DFT results

When LaPt2Cu [P63/mmc] is calculated with a learned potential, which relaxed it where DFT didn't, the MLIP-relaxed volume is 19.60 Å³/atom, the formation energy ΔE_f predicted by a machine-learned interatomic potential (MLIP) for its own relaxed structure is -0.690 eV per atom and the energy above hull after MLIP-only relaxation is 129 meV per atom. We ran a learned potential, which relaxed it where DFT didn't on ScTi3S6 [R3] and found that its MLIP-relaxed volume is 18.21 Å³/atom, its formation energy ΔE_f predicted by a machine-learned interatomic potential (MLIP) for its own relaxed structure is -1.657 eV per atom and its energy above hull after MLIP-only relaxation is 68 meV per atom. We ran a learned potential, which relaxed it where DFT didn't on LuIr3Be2 [P6/mmm] and found that its MLIP-relaxed volume is 13.97 Å³/atom, its formation energy ΔE_f predicted by a machine-learned interatomic potential (MLIP) for its own relaxed structure is -0.654 eV per atom and its energy above hull after MLIP-only relaxation is 64 meV per atom. When Eu2S3O12 [R32] is calculated with a learned potential, which relaxed it where DFT didn't, the MLIP-relaxed volume is 17.81 Å³/atom, the formation energy ΔE_f predicted by a machine-learned interatomic potential (MLIP) for its own relaxed structure is -2.255 eV per atom and the energy above hull after MLIP-only relaxation is 52 meV per atom. When Li3Cu6As [P31m] is calculated with the learned potential PET-MAD, at its own relaxed structure and not DFT's, the MLIP-relaxed volume is 14.44 Å³/atom, the formation energy ΔE_f predicted by a machine-learned interatomic potential (MLIP) for its own relaxed structure is -0.117 eV per atom and the energy above hull after MLIP-only relaxation is 213 meV per atom. When BaMgIr4 [P-3m1] is calculated with a learned potential, which relaxed it where DFT didn't, the MLIP-relaxed volume is 18.04 Å³/atom, the formation energy ΔE_f predicted by a machine-learned interatomic potential (MLIP) for its own relaxed structure is -0.069 eV per atom and the energy above hull after MLIP-only relaxation is 122 meV per atom. We ran the learned potential PET-MAD, at its own relaxed structure and not DFT's on NaWSbO6 [P21] and found that its MLIP-relaxed volume is 12.11 Å³/atom, its formation energy ΔE_f predicted by a machine-learned interatomic potential (MLIP) for its own relaxed structure is -1.981 eV per atom and its energy above hull after MLIP-only relaxation is 33 meV per atom. When Ta2Mn3NiH3 [R3m] is calculated with a learned potential, which relaxed it where DFT didn't, the MLIP-relaxed volume is 9.73 Å³/atom, the formation energy ΔE_f predicted by a machine-learned interatomic potential (MLIP) for its own relaxed structure is -0.032 eV per atom and the energy above hull after MLIP-only relaxation is 109 meV per atom. We ran the learned potential PET-MAD, at its own relaxed structure and not DFT's on NaPdSe [Pbam] and found that its MLIP-relaxed volume is 21.13 Å³/atom, its formation energy ΔE_f predicted by a machine-learned interatomic potential (MLIP) for its own relaxed structure is -0.688 eV per atom and its energy above hull after MLIP-only relaxation is 110 meV per atom. When Hf3Pt4Ge2 [P-62m] is calculated with the learned potential PET-MAD, at its own relaxed structure and not DFT's, the MLIP-relaxed volume is 17.24 Å³/atom, the formation energy ΔE_f predicted by a machine-learned interatomic potential (MLIP) for its own relaxed structure is -0.963 eV per atom and the energy above hull after MLIP-only relaxation is 135 meV per atom. When NaHP2O6 [C2/c] is calculated with the learned potential PET-MAD, at its own relaxed structure and not DFT's, the MLIP-relaxed volume is 13.09 Å³/atom, the formation energy ΔE_f predicted by a machine-learned interatomic potential (MLIP) for its own relaxed structure is -2.115 eV per atom and the energy above hull after MLIP-only relaxation is 30 meV per atom. We ran a learned potential, which relaxed it where DFT didn't on LuSc6Rh3 [P4/mmm] and found that its MLIP-relaxed volume is 20.07 Å³/atom, its formation energy ΔE_f predicted by a machine-learned interatomic potential (MLIP) for its own relaxed structure is -0.596 eV per atom and its energy above hull after MLIP-only relaxation is 54 meV per atom.